Simulation summary

At the PBE level, BaBiF5 in C2/c, No. 15 shows a volume of the unit cell (28 atoms) of 462.0 Å³.
According to r2SCAN, Tl2CrPaS4 in P2/m, No. 10 has a volume of the unit cell of 196.0 Å³ and a number of atoms in the cell of 8.
According to r2SCAN+U, NaV2O4 in C2/c, No. 15 has a volume of the unit cell of 332.6 Å³ and a number of atoms in the cell of 28.
According to r2SCANh, Hg3BeSe4 in I-42m, No. 121 has a volume of the unit cell (Z = 2) of 409.1 Å³.
At the HSE06 level, wurtzite zinc sulphide in P63mc, No. 186 shows a volume of the unit cell (4 atoms) of 79.88 Å³.
According to r2SCAN+U, Mn3Ge2O(PO4)6 in R-3, No. 148 has a volume of the unit cell (hexagonal axes, 108 atoms) of 1394 Å³ and a volume per atom of 12.91 Å³.
According to rVV10, Hf2VS6 in R-3, No. 148 has a volume of the unit cell (hexagonal axes) of 570.2 Å³ and a number of formula units Z of 3.
According to r2SCAN, ScGaAl2N4 in Cmmm, No. 65 has a volume of the unit cell of 150.2 Å³ and a number of atoms in the cell of 16.
At the GFN1-xTB (tight binding) level, GaAl3P3As in R3m, No. 160 shows a volume of the unit cell (hexagonal axes) of 520.7 Å³ and a number of atoms in the cell of 24.
According to MACE-MPA-0 (machine-learned potential), AlInGa2P3As in Cm, No. 8 has a volume of the unit cell of 365.8 Å³ and a number of formula units Z of 2.
At the r2SCAN level, Zn3Al2Se6 in R3, No. 146 shows a volume of the unit cell (hexagonal axes, Z = 3) of 790.1 Å³.
At the r2SCAN+D3(BJ) level, ZrHf2S2Se4 in P3m1, No. 156 shows a volume of the unit cell of 219.2 Å³ and a number of atoms in the cell of 9.
At the GFN1-xTB (tight binding) level, Ga2Al2As3Sb in C2, No. 5 shows a volume of the unit cell of 381.9 Å³ and a number of atoms in the cell of 16.
According to RPBE, HfTiMoN3 in P3m1 has a volume of the unit cell of 64.38 Å³ and a number of formula units Z of 1.
According to r2SCAN+rVV10, AsS2 in P21, No. 4 has a volume of the unit cell (Z = 8) of 544.8 Å³.
At the PBEsol level, Ca2Li5Al2 in P4/mmm, No. 123 shows a volume of the unit cell of 204.9 Å³ and a number of formula units Z of 1.